Calculated properties

Within r2SCAN+rVV10, MgCPH6Cl3 (P1) is found to have a computed electronic band gap of 5.39 eV.
rhombohedral Sn4Pt2Pd (R-3m) was studied in r2SCAN meta-GGA, where its bulk resistivity at room temperature equals 12.0 μΩ·cm.